DFT results

| Formula | Space group | Theory | Local spin moment on Nb [Bohr magnetons] |
|---|---|---|---|
| A15 triniobium aluminide | Pm-3n | vdW-DF2 | 0.00 |